First-principles data

Compound	Space group	Method	Result
LiSc4Ir2	R-3m	MACE-MPA-0 (machine-learned potential)	unit-cell volume (hexagonal axes, Z = 3) 404.6 Å³; volume per atom 19.27 Å³
Sc4SbTeSe2	#10	PET-MAD-S 1.6 (machine-learned potential)	unit-cell volume (Z = 1) 182.2 Å³; volume per atom 22.78 Å³
CrSBr	#59	rev-vdW-DF2	unit-cell volume (Z = 2) 132.3 Å³
In3ScS6	#119	r²SCAN+rVV10	unit-cell volume (80 atoms) 1870 Å³; volume per atom 23.37 Å³
PdCaN	#123	r²SCAN+rVV10	unit-cell volume 48.15 Å³; number of formula units Z 1
BiSb3Se8	#1	rev-vdW-DF2	unit-cell volume 343.6 Å³; number of formula units Z 1; volume per atom 28.63 Å³
VN	#216	LDA	unit-cell volume 82.64 Å³; number of formula units Z 4
SbGaF6	#148	PET-MAD-S 1.6+D3(BJ) (machine-learned potential)	unit-cell volume (hexagonal axes, 24 atoms) 327.3 Å³
ZnPbSeTe	#25	PBE+D3(BJ)	unit-cell volume 116.6 Å³; number of atoms in the cell 4
AlCo4B4	#71	r2SCAN	unit-cell volume (Z = 2) 150.7 Å³
B2 TiRu	#221	PBEsol	unit-cell volume 28.27 Å³; number of atoms in the cell 2
SiGe	#166	LDA	unit-cell volume (hexagonal axes) 495.2 Å³; number of atoms in the cell 24
Bi3TlO4Br4	#38	vdW-DF3-opt2	unit-cell volume 503.5 Å³; number of atoms in the cell 24; volume per atom 20.98 Å³
CdV3N2	#194	PBEsol	unit-cell volume (Z = 2) 133.4 Å³
NbF5	#12	LAK	unit-cell volume (Z = 8) 637.4 Å³
pseudobrookite TiGa2O5	-	HSEsol	unit-cell volume (Z = 4) 345.9 Å³
BeCuCs2F6	#2	r2SCAN	unit-cell volume 352.0 Å³; number of formula units Z 2
bcc Fe	-	AM05	unit-cell volume 21.66 Å³; number of atoms in the cell 2
CuNiEr	#74	r2SCAN	unit-cell volume (Z = 4) 184.4 Å³
orthorhombic GeSe	-	AM05	unit-cell volume (Z = 4) 179.4 Å³
Sc2AlN3	#164	PBEsol	unit-cell volume 61.42 Å³; number of atoms in the cell 6
Ca3Pd13Sb2	Cmmm	r2SCAN	unit-cell volume (Z = 2) 669.2 Å³; volume per atom 18.59 Å³
distorted rutile MoO2	-	SCAN	unit-cell volume 131.2 Å³; number of atoms in the cell 12; volume per atom 10.93 Å³
Al13Ti5Sc2	#123	r2SCAN	unit-cell volume (20 atoms) 329.0 Å³
Bi6Ag2AuPd	#3	MACE-MPA-0 (machine-learned potential)	unit-cell volume (Z = 1) 271.2 Å³
SnFe	#65	SevenNet-l3i5 (machine-learned potential)	unit-cell volume 216.4 Å³; number of atoms in the cell 12; volume per atom 18.03 Å³
ZrSiNbN3	#156	MACE-MPA-0 (machine-learned potential)	unit-cell volume 63.03 Å³; number of formula units Z 1
MgRb6F8	#225	r2SCAN	unit-cell volume (Z = 4) 1307 Å³
Re2La2Si2C	#12	r2SCAN	unit-cell volume 271.6 Å³; number of atoms in the cell 14
CuLaSrS3	#63	r2SCAN	unit-cell volume 571.4 Å³; number of atoms in the cell 24
HgAg2Br4	#82	SCAN+rVV10	unit-cell volume 420.0 Å³; number of formula units Z 2
RhAgTe2	#166	MS1	unit-cell volume (hexagonal axes) 325.0 Å³; number of atoms in the cell 12; volume per atom 27.09 Å³